Computed values

When ZrNi4Zn (F-43m) is calculated with r²SCAN, the unit cell volume is 302.4 Å³ and the number of atoms in the cell is 24.
When CdHgTe2 (P-4m2) is calculated with CHGNet 0.3.0 (machine-learned potential), the unit cell volume is 146.9 Å³ and the number of atoms in the cell is 4.
When Rh2(SO4)3 (R-3) is calculated with r2SCAN+rVV10, the unit cell volume (hexagonal axes, Z = 6) is 1247 Å³ and the volume per atom is 12.23 Å³.
We ran MACE-MPA-0 (machine-learned potential) on HfLi4Hg (C2/m) and found that its unit cell volume (Z = 2) is 227.1 Å³.
When LiZnPTe4 (I-4) is calculated with GGA-PBEsol, the unit cell volume is 421.7 Å³, the number of formula units Z is 2 and the volume per atom is 30.12 Å³.
When TaAl (P-6m2) is calculated with EAM (force field) (remark: doubtful: it relaxed to a cell whose proportions differ from the given one's by over 8%), the unit cell volume is 35.13 Å³ and the number of atoms in the cell is 2.
When TiO2 (Pnma) is calculated with GFN1-xTB (tight binding) (remark: doubtful: it relaxed to a cell whose proportions differ from the given one's by over 8%), the unit cell volume is 178.2 Å³ and the number of formula units Z is 4.
When RbK2Pb2F7 (C2/m) is calculated with r²SCAN, the unit cell volume (24 atoms) is 505.0 Å³.
We ran r²SCAN on Ba3Sr (P4/mmm) and found that its unit cell volume is 250.9 Å³ and its number of formula units Z is 1.
When CdCN2 (R-3m) is calculated with r²SCAN, the unit cell volume (hexagonal axes, Z = 3) is 159.8 Å³.
When wurtzite AlP (P6_3mc) is calculated with r²SCAN, the unit cell volume (Z = 2) is 81.97 Å³ and the volume per atom is 20.49 Å³.
When Li2CdMnF6 (R3) is calculated with r2SCAN+U, the unit cell volume (hexagonal axes) is 339.3 Å³, the number of atoms in the cell is 30 and the volume per atom is 11.31 Å³.
We ran PET-OMat-S (machine-learned potential) on ZrWSi (Fmmm) and found that its unit cell volume (24 atoms) is 394.7 Å³.
When Mo6CoMn2Ni3 (P4mm) is calculated with PET-OMat-S (machine-learned potential), the unit cell volume (12 atoms) is 160.0 Å³.
We ran GGA-PBEsol on Ta5MoC6 (C2/m) and found that its unit cell volume (24 atoms) is 260.3 Å³ and its volume per atom is 10.85 Å³.
We ran PBEsol0 on BeCu2GeSe4 (I-4) and found that its unit cell volume is 315.7 Å³ and its number of atoms in the cell is 16.